DFT results

| formula | symmetry | functional | result |
|---|---|---|---|
| La3SnO | Pm-3m | r²SCAN | Drude plasma frequency 4.7 eV; Fermi velocity v_F (rms) 0.50 ×10⁶ m/s; DOS at E_F summed over both spin channels 0.89 per eV per atom; total e–ph coupling constant 0.77; electron-phonon coupling parameter for transport 0.82; phonon energy ħω where cumulative λ_tr(ω) reaches λ_tr/2 11 meV |
| Sr₆Ga₂N | P2₁/c | r²SCAN | number of interstitial electrons per formula unit 0.42 |
| Pd2PtZn5 | I4/mmm | r²SCAN | ε_2^inter(0.5 eV) 104; ε_2^inter(0.75 eV) 65; ε_2^inter(1 eV) 60; ε_2^inter(1.25 eV) 29; ε_2^inter(1.5 eV) 16; ε_2^inter(2 eV) 7.8 |
| CaLaCrMoO₆ | Pc | r2SCAN+U | single-crystal elastic constant C44 89.0 GPa; single-crystal elastic constant C55 73.4 GPa; single-crystal elastic constant C66 104 GPa; single-crystal elastic constant C15 -1.1 GPa; single-crystal elastic constant C25 -0.8 GPa; single-crystal elastic constant C35 5.2 GPa |